Calculated properties

DFT-r2SCAN gives BaMg3Ir [Pm-3m] a states at the Fermi level per eV per atom of its element (Ba 5d) of 1.12 and a states at the Fermi level per eV per atom of its element (Ir 5d) of 0.19. DFT-r2SCAN predicts that ReB2-type OsB₂ has a states at the Fermi level per eV per atom of its element (Os 5d) of 0.63 and a states at the Fermi level per eV per atom of its element (B 2p) of 0.12. DFT-r2SCAN predicts that hexagonal ZnRu₃ [P6̄m2, no. 187] has a states at the Fermi level per eV per atom of its element (Ru 4d) of 0.56 and a states at the Fermi level per eV per atom of its element (Zn 3d) of 0.014. DFT-r2SCAN gives Mg2ZnGa [P4/mmm] a states at the Fermi level per eV per atom of its element (Zn 3d) of 0.005, a states at the Fermi level per eV per atom of its element (Ga 4s) of 0.089 and a states at the Fermi level per eV per atom of its element (Ga 4p) of 0.46. DFT-r2SCAN predicts that HfTi2Ni2Pd2As4 [Pm] has a states at the Fermi level per eV per atom of its element (Hf 5d) of 0.21, a states at the Fermi level per eV per atom of its element (Ti 3d) of 0.40, a states at the Fermi level per eV per atom of its element (Ni 3d) of 0.14, a states at the Fermi level per eV per atom of its element (Pd 4d) of 0.082, a states at the Fermi level per eV per atom of its element (As 4s) of 0.004 and a states at the Fermi level per eV per atom of its element (As 4p) of 0.062. DFT-r2SCAN gives Hf2FeCo [P4/mmm] a states at the Fermi level per eV per atom of its element (Hf 5d) of 0.33, a states at the Fermi level per eV per atom of its element (Fe 3d) of 0.41 and a states at the Fermi level per eV per atom of its element (Co 3d) of 0.19. DFT-r2SCAN gives tetragonal MoNb₂Ta [I4/mmm, no. 139] a states at the Fermi level per eV per atom of its element (Ta 5d) of 0.83, a states at the Fermi level per eV per atom of its element (Nb 4d) of 0.97 and a states at the Fermi level per eV per atom of its element (Mo 4d) of 0.91. DFT-r2SCAN gives Ca3Ni7Ga2 [R-3m] a states at the Fermi level per eV per atom of its element (Ca 3d) of 0.24, a states at the Fermi level per eV per atom of its element (Ni 3d) of 0.66, a states at the Fermi level per eV per atom of its element (Ga 4s) of 0.056 and a states at the Fermi level per eV per atom of its element (Ga 4p) of 0.44. r2SCAN+rVV10 predicts that tetragonal Cu₂BaSb₃ [I4/mmm, no. 139] has a states at the Fermi level per eV per atom of its element (Ba 5d) of 0.12, a states at the Fermi level per eV per atom of its element (Cu 3d) of 0.074, a states at the Fermi level per eV per atom of its element (Sb 5s) of 0.029 and a states at the Fermi level per eV per atom of its element (Sb 5p) of 0.32. r2SCAN+rVV10 gives orthorhombic CuCa₂Sb₂ [Cmc2₁, no. 36] a states at the Fermi level per eV per atom of its element (Ca 3d) of 0.25, a states at the Fermi level per eV per atom of its element (Cu 3d) of 0.33, a states at the Fermi level per eV per atom of its element (Sb 5s) of 0.011 and a states at the Fermi level per eV per atom of its element (Sb 5p) of 0.80. DFT-r2SCAN predicts that CsCl-type RuSi [Pm3̄m, no. 221] has a states at the Fermi level per eV per atom of its element (Ru 4d) of 0.11 and a states at the Fermi level per eV per atom of its element (Si 3p) of 0.049. DFT-r2SCAN gives rhombohedral Cu₂NiLa [R3m, no. 160] a states at the Fermi level per eV per atom of its element (La 5d) of 0.65, a states at the Fermi level per eV per atom of its element (La 4f) of 0.058, a states at the Fermi level per eV per atom of its element (Ni 3d) of 0.48 and a states at the Fermi level per eV per atom of its element (Cu 3d) of 0.12. DFT-r2SCAN gives orthorhombic CoMg₄La [Pmma, no. 51] a states at the Fermi level per eV per atom of its element (La 5d) of 0.71, a states at the Fermi level per eV per atom of its element (La 4f) of 0.069 and a states at the Fermi level per eV per atom of its element (Co 3d) of 0.53. DFT-r2SCAN gives monoclinic Ir₄Rh₃Cr₂ [C2/m, no. 12] a states at the Fermi level per eV per atom of its element (Cr 3d) of 0.84, a states at the Fermi level per eV per atom of its element (Rh 4d) of 0.92 and a states at the Fermi level per eV per atom of its element (Ir 5d) of 0.81. DFT-r2SCAN predicts that MgTiPd14 [P4/mmm] has a states at the Fermi level per eV per atom of its element (Ti 3d) of 0.39 and a states at the Fermi level per eV per atom of its element (Pd 4d) of 0.91. DFT-r2SCAN gives monoclinic ZnAg₂ [C2/c, no. 15] a states at the Fermi level per eV per atom of its element (Ag 4d) of 0.034 and a states at the Fermi level per eV per atom of its element (Zn 3d) of 0.004. DFT-r2SCAN predicts that orthorhombic IrFe₅ [Cmmm, no. 65] has a states at the Fermi level per eV per atom of its element (Fe 3d) of 0.44 and a states at the Fermi level per eV per atom of its element (Ir 5d) of 0.32. DFT-r2SCAN predicts that orthorhombic SnZrMg₁₄ [Amm2, no. 38] has a states at the Fermi level per eV per atom of its element (Zr 4d) of 1.63, a states at the Fermi level per eV per atom of its element (Sn 5s) of 0.033 and a states at the Fermi level per eV per atom of its element (Sn 5p) of 0.26. DFT-r2SCAN predicts that MgIr3Al2 [P4/mmm] has a states at the Fermi level per eV per atom of its element (Ir 5d) of 0.19 and a states at the Fermi level per eV per atom of its element (Al 3p) of 0.091. r2SCAN+rVV10 gives triclinic HfAg₂RbBr₈ [P1̄, no. 2] a states at the Fermi level per eV per atom of its element (Ag 4d) of 0.31, a states at the Fermi level per eV per atom of its element (Hf 5d) of 0.010 and a states at the Fermi level per eV per atom of its element (Br 4p) of 0.20. DFT-r2SCAN predicts that Pd6CuSb2 [C2/m] has a states at the Fermi level per eV per atom of its element (Pd 4d) of 0.29, a states at the Fermi level per eV per atom of its element (Cu 3d) of 0.15, a states at the Fermi level per eV per atom of its element (Sb 5s) of 0.10 and a states at the Fermi level per eV per atom of its element (Sb 5p) of 0.41. DFT-r2SCAN predicts that orthorhombic Al₂MgLa₂ [Cmmm, no. 65] has a states at the Fermi level per eV per atom of its element (La 5d) of 1.64, a states at the Fermi level per eV per atom of its element (La 4f) of 0.10 and a states at the Fermi level per eV per atom of its element (Al 3p) of 0.58. DFT-r2SCAN predicts that orthorhombic Al₅Pd₃Y₂ [Ibam, no. 72] has a states at the Fermi level per eV per atom of its element (Y 4d) of 0.65, a states at the Fermi level per eV per atom of its element (Pd 4d) of 0.21 and a states at the Fermi level per eV per atom of its element (Al 3p) of 0.32. DFT-r2SCAN predicts that TaVFe4 [F-43m] has a states at the Fermi level per eV per atom of its element (Ta 5d) of 0.77, a states at the Fermi level per eV per atom of its element (V 3d) of 1.25 and a states at the Fermi level per eV per atom of its element (Fe 3d) of 0.69. DFT-r2SCAN predicts that orthorhombic AlZn₂Y₂ [Cmmm, no. 65] has a states at the Fermi level per eV per atom of its element (Y 4d) of 1.22, a states at the Fermi level per eV per atom of its element (Zn 3d) of 0.018 and a states at the Fermi level per eV per atom of its element (Al 3p) of 0.48. DFT-r2SCAN predicts that colusite Cu₁₃Ge₃MoS₁₆ has a states at the Fermi level per eV per atom of its element (Cu 3d) of 0.35, a states at the Fermi level per eV per atom of its element (Ge 4s) of 0.004, a states at the Fermi level per eV per atom of its element (Ge 4p) of 0.026, a states at the Fermi level per eV per atom of its element (Mo 4d) of 0.31 and a states at the Fermi level per eV per atom of its element (S 3p) of 0.28. DFT-r2SCAN gives GeV4Se8 [I-4m2] a states at the Fermi level per eV per atom of its element (Ge 4s) of 0.11, a states at the Fermi level per eV per atom of its element (Ge 4p) of 0.080, a states at the Fermi level per eV per atom of its element (V 3d) of 1.01 and a states at the Fermi level per eV per atom of its element (Se 4p) of 0.093. DFT-r2SCAN predicts that rhombohedral Zn₂Au₄MgCa [R3̄m, no. 166] has a states at the Fermi level per eV per atom of its element (Ca 3d) of 0.40, a states at the Fermi level per eV per atom of its element (Au 5d) of 0.055 and a states at the Fermi level per eV per atom of its element (Zn 3d) of 0.005. DFT-r2SCAN predicts that monoclinic Ga₅Au₁₃ [Pm, no. 6] has a states at the Fermi level per eV per atom of its element (Au 5d) of 0.076, a states at the Fermi level per eV per atom of its element (Ga 4s) of 0.10 and a states at the Fermi level per eV per atom of its element (Ga 4p) of 0.27. r2SCAN+rVV10 predicts that orthorhombic SnInBa₂Te₅ [Cmc2₁, no. 36] has a states at the Fermi level per eV per atom of its element (Te 5p) of 0.34. r2SCAN+rVV10 gives monoclinic Ba₃Ge₂N₂ [P2₁/m, no. 11] a states at the Fermi level per eV per atom of its element (Ba 5d) of 0.17, a states at the Fermi level per eV per atom of its element (Ge 4s) of 0.009, a states at the Fermi level per eV per atom of its element (Ge 4p) of 0.27 and a states at the Fermi level per eV per atom of its element (N 2p) of 0.11. DFT-r2SCAN predicts that orthorhombic AlTi₄ [Imma, no. 74] has a states at the Fermi level per eV per atom of its element (Ti 3d) of 0.69 and a states at the Fermi level per eV per atom of its element (Al 3p) of 0.16.